Task: estimate the r2SCAN with HSE06 band edges result for Mg3Hf on amorphous Al2O3 (remark: a learned potential made the glass; doubtful).
Answer: hole injection barrier 4.96 eV

Task: estimate the DFT (r2SCAN) result for orthorhombic N2ScTi2 (space group Immm, No. 71).
Answer: mass of Cu taken up in step 1 relative to initial sample mass 87.9 %

Task: estimate the DFT (r2SCAN) result for B3 calcium selenide.
Answer: ε_elec from r2SCAN 3.65
When CaSe (rock-salt, Fm-3m) is measured, the electronic permittivity is 5.04.

Q: What does DFT (r2SCAN) give for D019 Ir3Mo?
A: The elastic tensor component C11 is 654 GPa, the elastic tensor component C12 is 217 GPa, the elastic tensor component C13 is 212 GPa, the elastic tensor component C33 is 710 GPa and the elastic tensor component C44 is 173 GPa.

Task: estimate the r2SCAN shifted to the HSE06 gap result for tetragonal K6O5Pb (space group I4mm, No. 107).
Answer: optical absorption edge at 1 μm⁻¹ (direct transitions only) 3.14 eV, calculated absorption onset energy minus bandgap 0.37 eV, optical absorption edge at 10 μm⁻¹ (direct transitions only) 3.56 eV, direct optical absorption coefficient α at λ = 589 nm 0.00 per μm and ideal solar cell efficiency for a 0.5 μm thick absorber with direct absorption only 2.8 %

Task: estimate the r2SCAN shifted to the HSE06 gap result for triclinic CdK2O10Se2 (space group P-1, No. 2).
Answer: refractive index n for 589 nm light polarised at 37° to the c axis 1.61, refractive index for 589 nm light polarised at an angle of 58° to the a-axis 1.62 and refractive index for 589 nm light polarised at an angle of 36° to the a-axis 1.67

Task: estimate the DFT (r2SCAN) result for CN (space group Pnnm) (-1% uniaxial strain along [010]).
Answer: lowest zone-center optical phonon frequency (negative if imaginary) 292.7 cm^-1

Q: What does r2SCAN+U+rVV10 give for Sn2VBr6 (space group P21/c)?
A: The average atomic basin volume of tin from Bader analysis is 24.8 Å3, the average atomic basin volume of vanadium from Bader analysis is 12.1 Å3 and the average atomic basin volume of bromine from Bader analysis is 34.6 Å3.